Computed values

stillwellite-type LaSiBO₅ (space group No. 152) by HSE06 => largest principal value of the lattice thermal conductivity tensor at 300 K (HSE06) 5.93 W/mK
Au3GaAl (space group Pmmn) by r²SCAN => CIE L* 88, a* (CIELAB colour) -1, CIE 1976 b* coordinate 4, C*_ab 4
Au1 K1 S1 (space group No. 63) by MACE-MPA-0 (machine-learned potential) (remark: doubtful: it relaxed to a cell whose proportions differ from the given one's by over 8%) => lowest zone-center optical phonon frequency (negative if imaginary) 14.92 1/cm
Pt2 Se8 Sn1 Ti1 (space group No. 12), neutral point defect Pt_Se (site 3 of 4), periodic cell with 24 atoms by v2-sregTM => density of states within about 0.4 eV of the Fermi energy 0.317 states/eV per atom
Cu1 Ni1 O2 (space group No. 12) by r2SCAN+U => crystal density 6.67 g cm⁻³, ΔE vs. competing phases 15 meV/atom
copper antimony disulfide (space group No. 62), neutral point defect v_S, S-rich growth conditions by r²SCAN => formation energy 1.70 eV
TlPO4 (space group Cmcm), neutral Tl vacancy, Tl-rich by r²SCAN => formation energy 7.15 eV
S2 Se1 Sr3 (space group No. 71) by r2SCAN+rVV10 => electron effective mass along b 0.39 mₑ, effective electron mass in the a direction 0.42 mₑ, electron effective mass along [001] 0.42 mₑ